DFT results

MgZnNF (space group Imma) (temperature: 300) was studied in PET-MAD, anharmonic (SCPH), at 300 K, on a structure that the potential relaxed and DFT didn't, where its V(300 K) from SCPH with an ML potential equals 11.11 Å³ per atom and its lattice vibrational entropy at room temperature (SCPH, ML force field) equals 85.6 J/(mol K).